Crystal  Symmetry  Method  Distance to the next valence band [eV]
triclinic C12H4N2S2  P-1, triclinic  r2SCAN+rVV10  0.03
trigonal RbAsSeO6  P312, trigonal  r²SCAN  0.01
rhombohedral Ba3Ga2(HPO3)6  R-3, rhombohedral  r²SCAN  0.04
Ag2BeSiO4  Pca21  r²SCAN  0.00
orthorhombic Rb2CdCl3F  Immm, orthorhombic  r2SCAN+rVV10  0.09
C6H18N8O6S2  P-1  r2SCAN+rVV10  0.00
monoclinic La8Ga2Ti2O19  Pm, monoclinic  r²SCAN  0.00
Na2CuAsS4  I-4  r²SCAN  0.41
tetragonal BaSrMg2F8  I-4, tetragonal  r²SCAN  0.00
triclinic C19H14F3N3  P-1, triclinic  r2SCAN+rVV10  0.06
α-cristobalite silicon dioxide  P4_12_12, tetragonal  r²SCAN  0.24
NH4GaBP2O8(OH)  P21/c  r²SCAN  0.00